Calculated properties

When SrGa2Ge2O8 [P2_1/c, no. 14] is calculated with r2SCAN meta-GGA, the electrons per atom (filled shells, Ga 4s) is 0.5, the band centre from the valence band top (filled shells, Ga 4s) is -5.44 eV, the electrons per atom (filled shells, Ga 4p) is 0.8, the band centre from the valence band top (filled shells, Ga 4p) is -3.01 eV, the electrons per atom (filled shells, Ge 4s) is 0.5 and the band centre from the valence band top (filled shells, Ge 4s) is -6.62 eV.
When cadmium(0001) deposited on zirconia(001) (tetragonal zirconia structure) is calculated with r2SCAN+rVV10, the spacing is 2.68 Å.
We ran HSE06 hybrid DFT on Cu2Ga2Al4TeS9 [P1, no. 1] and found that its calculated band gap is 2.7 eV.
When TaPd3 [Pmmn, no. 59] is calculated with HISS, the lowest optical phonon at the zone centre (negative if imaginary) is 92.06 cm⁻¹.